First-principles data

1. Sc4Rh2Ag (R-3m): DFT-r2SCAN CIELAB lightness L* 72, colour parameter a* 4, b* value 7, chroma (C*ab) 8
2. B2 TiBe: DFT-r2SCAN CIELAB lightness L* 81, colour parameter a* -1, b* value 1, chroma (C*ab) 1
3. CoNiPt6 (P4/mmm): DFT-r2SCAN CIELAB lightness L* 88, colour parameter a* 0.00, b* value 0.00, chroma (C*ab) 0.00
4. ErNi4As2 (P42/mnm): DFT-r2SCAN CIELAB lightness L* 75, colour parameter a* 3, b* value 5, chroma (C*ab) 6
5. AgNiF2 (R-3m): r2SCAN+U+rVV10 CIELAB lightness L* 82, colour parameter a* -14, b* value 50, chroma (C*ab) 52
6. Ir3Zn2Ga2 (R-3m): DFT-r2SCAN CIELAB lightness L* 84, colour parameter a* -2, b* value 9, chroma (C*ab) 9
7. YZr2Pt9 (P4/mmm): DFT-r2SCAN CIELAB lightness L* 80, colour parameter a* 3, b* value -4, chroma (C*ab) 5
8. LaBiSb (Cmce): r2SCAN+rVV10 CIELAB lightness L* 71, colour parameter a* 3, b* value -2, chroma (C*ab) 3